Simulation summary

Calculations on a substitutional chromium impurity at the tin site in langasite-type SnGa₅La₃O₁₄ with r2SCAN with HSE06 band edges (remark: By its imaginary polar vibration the perfect crystal would distort at 0 K, and these numbers are for the undistorted form) yield an emission FWHM at 300 K for hole capture in charge state -1 of 0.66 eV.
With r2SCAN with HSE06 band edges, we obtain for a substitutional barium impurity at the cesium site in Ti₇LiCs₃O₁₆ (#1) (at (0.69, 0.32, 1.02), Wyckoff 1a) (remark: further charges may be stable) an emission FWHM at 300 K for hole capture in charge state 0 of 0.66 eV.